Simulation summary

Task: estimate the r2SCAN+rVV10 result for a neutral Ge vacancy in HfGeTe4 [Cmc21] (Ge-rich).
Answer: change of net moment 0.0 μB

Q: What does r2SCAN+U give for neutral V_O in Fe2(HPO3)3 (iron(III) phosphite) [P63/m, #176] (site 12i at 0.16 0.73 0.58, O-rich)?
A: The change of net moment is 0.0 μB.

Q: What does r²SCAN give for neutral V_Si in rhombohedral tricalcium silicate [R3m, #160] (site 3a at 0 0 0.44, Si-rich) (remark: Another defect let the crystal relax to a form that is 6 meV per atom lower, so the crystal is unstable at 0 K, and these numbers are for the undistorted form)?
A: The change of net moment is 0.0 μB.

Q: What does r2SCAN+rVV10 give for neutral V_Mo in MoWSe4 [P-6m2, #187] (Mo-rich)?
A: The change of net moment is 0.0 μB.

Q: What does r²SCAN give for a neutral Y vacancy in YPt5Al2 [I4/mmm] (Y-rich) (remark: ends as Al on Y's site beside a vacancy of Al)?
A: The change of net moment is 0.0 μB.

Task: estimate the r²SCAN result for neutral V_Ge in Ge3N4 (germanium(IV) nitride) [P31c, #159] (site 6c at 0.08 0.51 0, Ge-rich).
Answer: change of net moment 0.0 μB

Task: estimate the r2SCAN+rVV10 result for neutral V_W in W2Ta2O11 [R-3m, #166] (W-rich).
Answer: change of net moment 0.0 μB

Task: estimate the r²SCAN result for neutral V_Ti in TiSrGeO5 [P21/c, #14] (Ti-rich).
Answer: change of net moment 0.0 μB

Q: What does r²SCAN give for neutral V_Ti in Ti2PbO6 [C2/m, #12] (Ti-rich)?
A: The change of net moment is 0.0 μB.

Task: estimate the r2SCAN+U result for neutral Va_O in VTa2O6 [P42/mnm, #136] (site 4f at 0.31 0.31 0, O-rich).
Answer: change of net moment 0.0 μB

Q: What does r2SCAN+U give for neutral V_O in CrP2O7 [P21, #4] (site 2a at 0.28 0.14 0.01, O-rich)?
A: The change of net moment is 2 μB.